DFT results

[r²SCAN] HfZrBiP [P-6m2]: interband ε2 (0.5 eV) = 54, interband ε2 (0.75 eV) = 44, interband ε2 (1 eV) = 33, interband ε2 (1.25 eV) = 27, interband ε2 (1.5 eV) = 22, interband ε2 (2 eV) = 17
[r²SCAN] CeFeSi [P4/nmm]: interband ε2 (0.5 eV) = 53, interband ε2 (0.75 eV) = 47, interband ε2 (1 eV) = 40, interband ε2 (1.25 eV) = 28, interband ε2 (1.5 eV) = 22, interband ε2 (2 eV) = 16
[r²SCAN] ScCuAg2 [I-4m2]: interband ε2 (0.5 eV) = 59, interband ε2 (0.75 eV) = 53, interband ε2 (1 eV) = 34, interband ε2 (1.25 eV) = 17, interband ε2 (1.5 eV) = 12, interband ε2 (2 eV) = 9.8
[r²SCAN] Ru2PdGa3 [Cmmm]: interband ε2 (0.5 eV) = 13, interband ε2 (0.75 eV) = 17, interband ε2 (1 eV) = 17, interband ε2 (1.25 eV) = 18, interband ε2 (1.5 eV) = 20, interband ε2 (2 eV) = 20
[r²SCAN] Ca2Ir4SnGe3 [P-4m2]: interband ε2 (0.5 eV) = 52, interband ε2 (0.75 eV) = 49, interband ε2 (1 eV) = 31, interband ε2 (1.25 eV) = 25, interband ε2 (1.5 eV) = 28, interband ε2 (2 eV) = 15
[r²SCAN] RhIrSi [F-43m]: interband ε2 (0.5 eV) = 47, interband ε2 (0.75 eV) = 29, interband ε2 (1 eV) = 17, interband ε2 (1.25 eV) = 11, interband ε2 (1.5 eV) = 8.0, interband ε2 (2 eV) = 11
[r²SCAN] Ba2Ga2Ge2P [C2/m]: interband ε2 (0.5 eV) = 12, interband ε2 (0.75 eV) = 18, interband ε2 (1 eV) = 20, interband ε2 (1.25 eV) = 20, interband ε2 (1.5 eV) = 17, interband ε2 (2 eV) = 19
[r²SCAN+rVV10] anti-Th3P4-type La4Sb3: interband ε2 (0.5 eV) = 36, interband ε2 (0.75 eV) = 21, interband ε2 (1 eV) = 20, interband ε2 (1.25 eV) = 14, interband ε2 (1.5 eV) = 11, interband ε2 (2 eV) = 6.3
[r²SCAN] Y3Pd2Zn9 [Immm]: interband ε2 (3 eV) = 7.3, interband ε2 (5 eV) = 7.3
[r²SCAN] LaSc2NiRh2Sn3 [Amm2]: interband ε2 (0.5 eV) = 37, interband ε2 (0.75 eV) = 17, interband ε2 (1 eV) = 28, interband ε2 (1.25 eV) = 29, interband ε2 (1.5 eV) = 26, interband ε2 (2 eV) = 22
[r²SCAN] ordered Sr0.25Ca0.75Au [P4/mmm]: interband ε2 (3 eV) = 7.3, interband ε2 (5 eV) = 5.6
[r²SCAN+rVV10] Ba3Au4As4 [C2/m]: interband ε2 (0.5 eV) = 18, interband ε2 (0.75 eV) = 18, interband ε2 (1 eV) = 14, interband ε2 (1.25 eV) = 14, interband ε2 (1.5 eV) = 17, interband ε2 (2 eV) = 16